Q: What does r2SCAN give for VCr<sub>2</sub>Te<sub>4</sub> (space group C2/m, No. 12)?
A: The elastic stiffness constant C<sub>44</sub> is 37.9 GPa, the elastic stiffness constant C<sub>55</sub> is 31.9 GPa, the elastic stiffness constant C<sub>66</sub> is 34.4 GPa, the elastic stiffness constant C<sub>15</sub> is -10.1 GPa, the elastic stiffness constant C<sub>25</sub> is 6.6 GPa and the elastic stiffness constant C<sub>35</sub> is 6.4 GPa.

Q: What does r2SCAN give for Sr8Ga2Sn (space group C2/m)?
A: The elastic stiffness constant C<sub>11</sub> is 32.5 GPa, the elastic stiffness constant C<sub>12</sub> is 11.9 GPa, the elastic stiffness constant C<sub>13</sub> is 10.6 GPa, the elastic stiffness constant C<sub>22</sub> is 42.7 GPa, the elastic stiffness constant C<sub>23</sub> is 14.7 GPa and the elastic stiffness constant C<sub>33</sub> is 38.0 GPa.

Q: What does r2SCAN give for Al<sub>4</sub>Ag<sub>4</sub>Mg<sub>3</sub> (space group Immm, No. 71)?
A: The elastic stiffness constant C<sub>11</sub> is 106 GPa, the elastic stiffness constant C<sub>12</sub> is 57.5 GPa, the elastic stiffness constant C<sub>13</sub> is 52.2 GPa, the elastic stiffness constant C<sub>22</sub> is 126 GPa, the elastic stiffness constant C<sub>23</sub> is 52.1 GPa and the elastic stiffness constant C<sub>33</sub> is 121 GPa.

Task: estimate the r²SCAN+U result for ZnMn<sub>2</sub>O<sub>4</sub> (zinc manganite) (space group Cm, No. 8).
Answer: elastic stiffness constant C<sub>46</sub> 21.6 GPa

Task: estimate the r²SCAN+U result for post-perovskite CoNaF<sub>3</sub>.
Answer: elastic stiffness constant C<sub>44</sub> 21.9 GPa, elastic stiffness constant C<sub>55</sub> 21.0 GPa and elastic stiffness constant C<sub>66</sub> 36.9 GPa

Q: What does r2SCAN give for Al<sub>3</sub>PdRu<sub>2</sub> (space group Cmmm, No. 65)?
A: The elastic stiffness constant C<sub>11</sub> is 367 GPa, the elastic stiffness constant C<sub>12</sub> is 132 GPa, the elastic stiffness constant C<sub>13</sub> is 130 GPa, the elastic stiffness constant C<sub>22</sub> is 355 GPa, the elastic stiffness constant C<sub>23</sub> is 127 GPa and the elastic stiffness constant C<sub>33</sub> is 359 GPa.

Q: What does r²SCAN+rVV10 give for Cs<sub>2</sub>SiAs<sub>2</sub> (space group Ibam, No. 72)?
A: The elastic stiffness constant C<sub>44</sub> is -0.3 GPa, the elastic stiffness constant C<sub>55</sub> is 11.7 GPa and the elastic stiffness constant C<sub>66</sub> is 2.7 GPa.

Task: estimate the r2SCAN result for WUC<sub>2</sub> (space group Pnma, No. 62).
Answer: elastic stiffness constant C<sub>11</sub> 450 GPa, elastic stiffness constant C<sub>12</sub> 116 GPa, elastic stiffness constant C<sub>13</sub> 199 GPa, elastic stiffness constant C<sub>22</sub> 400 GPa, elastic stiffness constant C<sub>23</sub> 169 GPa and elastic stiffness constant C<sub>33</sub> 502 GPa

Task: estimate the r²SCAN+rVV10 result for Nb<sub>2</sub>TaTe<sub>6</sub> (space group C2/m, No. 12).
Answer: elastic stiffness constant C<sub>46</sub> 16.5 GPa

Q: What does r2SCAN give for Ca2ZnAs2 (space group Ibam)?
A: The elastic stiffness constant C<sub>11</sub> is 74.1 GPa, the elastic stiffness constant C<sub>12</sub> is 50.5 GPa, the elastic stiffness constant C<sub>13</sub> is 41.6 GPa, the elastic stiffness constant C<sub>22</sub> is 95.4 GPa, the elastic stiffness constant C<sub>23</sub> is 31.2 GPa and the elastic stiffness constant C<sub>33</sub> is 88.9 GPa.

Q: What does r²SCAN+rVV10 give for Ba<sub>3</sub>TeS<sub>2</sub> (space group P-3m1, No. 164)?
A: The elastic stiffness constant C<sub>11</sub> is 70.0 GPa, the elastic stiffness constant C<sub>12</sub> is 22.7 GPa, the elastic stiffness constant C<sub>13</sub> is 30.4 GPa, the elastic stiffness constant C<sub>33</sub> is 61.8 GPa, the elastic stiffness constant C<sub>44</sub> is 32.7 GPa and the elastic stiffness constant C<sub>14</sub> is 11.0 GPa.

Q: What does r²SCAN+U give for MnMgO<sub>3</sub> (space group R-3, No. 148)?
A: The elastic stiffness constant C<sub>11</sub> is 347 GPa, the elastic stiffness constant C<sub>12</sub> is 128 GPa, the elastic stiffness constant C<sub>13</sub> is 101 GPa, the elastic stiffness constant C<sub>33</sub> is 292 GPa, the elastic stiffness constant C<sub>44</sub> is 95.3 GPa and the elastic stiffness constant C<sub>14</sub> is 8.8 GPa.

Q: What does r2SCAN give for Sn<sub>3</sub>Rh<sub>4</sub>As (space group Pm, No. 6)?
A: The elastic stiffness constant C<sub>46</sub> is -4.1 GPa.

Q: What does r²SCAN+U give for Sm<sub>2</sub>CoS<sub>2</sub>O<sub>14</sub>Te<sub>2</sub> (space group P-1, No. 2)?
A: The elastic stiffness constant C<sub>45</sub> is 3.6 GPa, the elastic stiffness constant C<sub>46</sub> is -4.6 GPa and the elastic stiffness constant C<sub>56</sub> is 9.3 GPa.

Q: What does r2SCAN give for Ag<sub>5</sub>Y<sub>4</sub>La (space group P4/mmm, No. 123)?
A: The elastic stiffness constant C<sub>11</sub> is 95.6 GPa, the elastic stiffness constant C<sub>12</sub> is 53.2 GPa, the elastic stiffness constant C<sub>13</sub> is 53.8 GPa, the elastic stiffness constant C<sub>33</sub> is 102 GPa, the elastic stiffness constant C<sub>44</sub> is 30.5 GPa and the elastic stiffness constant C<sub>66</sub> is 34.3 GPa.

Task: estimate the r²SCAN+rVV10 result for SnIn<sub>4</sub>S<sub>7</sub> (space group Pc, No. 7).
Answer: elastic stiffness constant C<sub>44</sub> 11.3 GPa, elastic stiffness constant C<sub>55</sub> 8.8 GPa, elastic stiffness constant C<sub>66</sub> 8.0 GPa, elastic stiffness constant C<sub>15</sub> -1.6 GPa, elastic stiffness constant C<sub>25</sub> -0.4 GPa and elastic stiffness constant C<sub>35</sub> -2.9 GPa

Task: estimate the r2SCAN result for AuHo (space group Cmcm, No. 63).
Answer: elastic stiffness constant C<sub>11</sub> 115 GPa, elastic stiffness constant C<sub>12</sub> 68.6 GPa, elastic stiffness constant C<sub>13</sub> 73.8 GPa, elastic stiffness constant C<sub>22</sub> 150 GPa, elastic stiffness constant C<sub>23</sub> 87.5 GPa and elastic stiffness constant C<sub>33</sub> 136 GPa

Task: estimate the r2SCAN result for AlFe2MnC (space group C2/m, monoclinic).
Answer: elastic stiffness constant C<sub>11</sub> 270 GPa, elastic stiffness constant C<sub>12</sub> 112 GPa, elastic stiffness constant C<sub>13</sub> 45.6 GPa, elastic stiffness constant C<sub>22</sub> 326 GPa, elastic stiffness constant C<sub>23</sub> 48.4 GPa and elastic stiffness constant C<sub>33</sub> 319 GPa

Q: What does r2SCAN give for CuGe2P3 (space group Imm2)?
A: The elastic stiffness constant C<sub>11</sub> is 167 GPa, the elastic stiffness constant C<sub>12</sub> is 30.1 GPa, the elastic stiffness constant C<sub>13</sub> is 66.5 GPa, the elastic stiffness constant C<sub>22</sub> is 188 GPa, the elastic stiffness constant C<sub>23</sub> is 59.3 GPa and the elastic stiffness constant C<sub>33</sub> is 145 GPa.

Q: What does r²SCAN+U give for FeBa<sub>2</sub>O<sub>4</sub> (space group P2<sub>1</sub>/c, No. 14)?
A: The elastic stiffness constant C<sub>44</sub> is 28.0 GPa, the elastic stiffness constant C<sub>55</sub> is 30.8 GPa, the elastic stiffness constant C<sub>66</sub> is 34.1 GPa, the elastic stiffness constant C<sub>15</sub> is -17.7 GPa, the elastic stiffness constant C<sub>25</sub> is -4.9 GPa and the elastic stiffness constant C<sub>35</sub> is 0.0 GPa.

Task: estimate the r²SCAN+rVV10 result for Bi<sub>3</sub>InBa<sub>3</sub> (space group Cmce, No. 64).
Answer: elastic stiffness constant C<sub>44</sub> 12.0 GPa, elastic stiffness constant C<sub>55</sub> 10.1 GPa and elastic stiffness constant C<sub>66</sub> 12.3 GPa

Q: What does r2SCAN give for Ni<sub>7</sub>GeAs<sub>2</sub> (space group I4/mmm, No. 139)?
A: The elastic stiffness constant C<sub>11</sub> is 249 GPa, the elastic stiffness constant C<sub>12</sub> is 136 GPa, the elastic stiffness constant C<sub>13</sub> is 163 GPa, the elastic stiffness constant C<sub>33</sub> is 235 GPa, the elastic stiffness constant C<sub>44</sub> is 102 GPa and the elastic stiffness constant C<sub>66</sub> is 84.1 GPa.

Task: estimate the r²SCAN+rVV10 result for C<sub>8</sub>H<sub>7</sub>BrO (space group Cc, No. 9).
Answer: elastic stiffness constant C<sub>44</sub> 3.7 GPa, elastic stiffness constant C<sub>55</sub> 5.2 GPa, elastic stiffness constant C<sub>66</sub> 2.2 GPa, elastic stiffness constant C<sub>15</sub> -4.1 GPa, elastic stiffness constant C<sub>25</sub> -1.3 GPa and elastic stiffness constant C<sub>35</sub> 1.2 GPa

Task: estimate the r²SCAN+rVV10 result for NH<sub>4</sub>BAsO<sub>4</sub>F (space group Cc, No. 9).
Answer: elastic stiffness constant C<sub>44</sub> 23.9 GPa, elastic stiffness constant C<sub>55</sub> 24.1 GPa, elastic stiffness constant C<sub>66</sub> 35.8 GPa, elastic stiffness constant C<sub>15</sub> 2.1 GPa, elastic stiffness constant C<sub>25</sub> -1.3 GPa and elastic stiffness constant C<sub>35</sub> -1.3 GPa

Task: estimate the r2SCAN result for ZnPtTi (space group P-3m1, No. 164).
Answer: elastic stiffness constant C<sub>11</sub> 263 GPa, elastic stiffness constant C<sub>12</sub> 152 GPa, elastic stiffness constant C<sub>13</sub> 101 GPa, elastic stiffness constant C<sub>33</sub> 258 GPa, elastic stiffness constant C<sub>44</sub> 3.2 GPa and elastic stiffness constant C<sub>14</sub> 15.3 GPa

Q: What does r²SCAN+rVV10 give for C<sub>8</sub>H<sub>10</sub>F<sub>3</sub>N<sub>3</sub>O<sub>3</sub> (space group P-1, No. 2)?
A: The elastic stiffness constant C<sub>11</sub> is 17.0 GPa, the elastic stiffness constant C<sub>12</sub> is 13.3 GPa, the elastic stiffness constant C<sub>13</sub> is 12.0 GPa, the elastic stiffness constant C<sub>22</sub> is 20.9 GPa, the elastic stiffness constant C<sub>23</sub> is 11.3 GPa and the elastic stiffness constant C<sub>33</sub> is 20.5 GPa.

Task: estimate the r²SCAN+rVV10 result for ZrZnSr<sub>2</sub>Se<sub>5</sub> (space group Cmc2<sub>1</sub>, No. 36).
Answer: elastic stiffness constant C<sub>11</sub> 111 GPa, elastic stiffness constant C<sub>12</sub> 26.9 GPa, elastic stiffness constant C<sub>13</sub> 31.7 GPa, elastic stiffness constant C<sub>22</sub> 73.0 GPa, elastic stiffness constant C<sub>23</sub> 35.1 GPa and elastic stiffness constant C<sub>33</sub> 68.6 GPa

Q: What does r²SCAN+U and HSE06 give for BaCrF5 (space group P212121)?
A: The elastic stiffness constant C<sub>44</sub> is 25.9 GPa, the elastic stiffness constant C<sub>55</sub> is 24.0 GPa and the elastic stiffness constant C<sub>66</sub> is 38.1 GPa.

Task: estimate the r2SCAN result for Au<sub>3</sub>Tm (space group Pmmn, No. 59).
Answer: elastic stiffness constant C<sub>44</sub> 48.5 GPa, elastic stiffness constant C<sub>55</sub> 23.6 GPa and elastic stiffness constant C<sub>66</sub> 30.7 GPa

Q: What does r2SCAN give for V<sub>2</sub>PdS<sub>5</sub> (space group C2/m, No. 12)?
A: The elastic stiffness constant C<sub>11</sub> is 74.2 GPa, the elastic stiffness constant C<sub>12</sub> is 34.8 GPa, the elastic stiffness constant C<sub>13</sub> is 12.8 GPa, the elastic stiffness constant C<sub>22</sub> is 198 GPa, the elastic stiffness constant C<sub>23</sub> is 32.6 GPa and the elastic stiffness constant C<sub>33</sub> is 155 GPa.

Q: What does r²SCAN+rVV10 give for AgC<sub>4</sub>NH<sub>3</sub>I (space group P-1, No. 2)?
A: The elastic stiffness constant C<sub>11</sub> is 26.8 GPa, the elastic stiffness constant C<sub>12</sub> is 12.6 GPa, the elastic stiffness constant C<sub>13</sub> is 14.8 GPa, the elastic stiffness constant C<sub>22</sub> is 14.7 GPa, the elastic stiffness constant C<sub>23</sub> is 12.7 GPa and the elastic stiffness constant C<sub>33</sub> is 25.5 GPa.

Task: estimate the r²SCAN+rVV10 result for NbTi<sub>2</sub>S<sub>6</sub> (space group C2/m, No. 12).
Answer: elastic stiffness constant C<sub>46</sub> 26.6 GPa